When Mg2SnSiO6 [R3] is calculated with r²SCAN, the unit cell volume (hexagonal axes) is 298.4 Å³ and the number of formula units Z is 3.
We ran r²SCAN on BaZnGa [P-6m2] and found that its unit cell volume (3 atoms) is 85.95 Å³.
When Sc3SbO7 [C2221] is calculated with r²SCAN, the unit cell volume (44 atoms) is 506.0 Å³.
When CsCdCl2Br [P4/mmm] is calculated with GAM, the unit cell volume is 164.9 Å³, the number of formula units Z is 1 and the volume per atom is 32.98 Å³.
When Lu2Ni14As3 [R32] is calculated with r²SCAN, the unit cell volume (hexagonal axes) is 710.2 Å³ and the number of formula units Z is 3.
When RbAgGaF5 [Pmmm] is calculated with PET-MAD-S 1.6 (machine-learned potential), the unit cell volume (Z = 1) is 131.9 Å³ and the volume per atom is 16.49 Å³.
When Sc3CoAl3Si2 [P-62m] is calculated with TM, the unit cell volume is 145.4 Å³ and the number of atoms in the cell is 9.
We ran GGA-PBEsol on BaMgAsF [P4/nmm] and found that its unit cell volume (8 atoms) is 180.3 Å³.
We ran PET-OMAD-S (machine-learned potential) on TaPt3 [Pmmn] and found that its unit cell volume is 122.8 Å³ and its number of formula units Z is 2.
We ran PET-OMat-S (machine-learned potential) on NbAu2 [Cmmm] and found that its unit cell volume (6 atoms) is 104.8 Å³.
We ran rSCAN on RhSi2 [Fm-3m] and found that its unit cell volume is 181.4 Å³ and its number of atoms in the cell is 12.
We ran MACE-MPA-0 (machine-learned potential) on Ti2Si3C5 [R3m] and found that its unit cell volume (hexagonal axes, Z = 3) is 349.8 Å³ and its volume per atom is 11.66 Å³.
We ran PW91 on ZrWN2 [R-3m] and found that its unit cell volume (hexagonal axes, 12 atoms) is 133.6 Å³.
When wolframite-type MnMoO4 [P2/c] is calculated with PBE+U, the unit cell volume is 142.7 Å³ and the number of formula units Z is 2.
We ran PBEsol+D3 on Li2BaTe2 [I4/mmm] and found that its unit cell volume (10 atoms) is 271.2 Å³.
We ran r²SCAN on Zn2WO5 [P-1] and found that its unit cell volume (16 atoms) is 194.6 Å³.